First-principles data

Formula & Space group & System & Functional & Result \\
\hline
Ta2V3Si & P63/mmc & - & r2SCAN & Re(ε) at 633 nm -2.5; imaginary dielectric function ε_2(633 nm) 29 \\
ordered In₀.₆₂₅Ga₀.₃₇₅Te₀.₅Se₀.₅ & P3m1 & ε_biax = -1.5% in the (0001) plane & r2SCANh & computed minimum direct energy gap 1.028 eV \\
Rb₃SrMg₂F₉ & P-3m1 & - & r2SCAN & mean Rb Bader volume 23.6 Å³; mean Sr Bader volume 15.8 Å³; mean Mg Bader volume 4.6 Å³; mean F Bader volume 15.1 Å³ \\
UHBrCl & R3m & - & r2SCAN+rVV10 & hull distance 10 meV per atom; energy of cohesion 4.32 eV per atom; density ρ 6.48 g/cc; DFT+SOC formation energy -1.503 eV per atom \\
Ba₅Al₅Si & P-6m2 & - & r2SCAN & absorption cross section per unit volume of a small sphere in water from 400 to 700 nm 15 μm²/μm³; absorption cross section per unit volume of a small sphere in water from 700 to 1350 nm 4.9 μm²/μm³ \\
In2BiSbS6 & Pmn21 & +1.5% biaxial strain in the (100) plane & r2SCAN & lowest zone-centre optic mode frequency (negative when imaginary) 21.80 cm⁻¹ \\
K3OsBr2F6 & C2/m & - & HSE06 & computed direct band gap 2.08 eV \\
WZnAl₂ & I4/mmm & - & PBEsol & K_0 163 GPa \\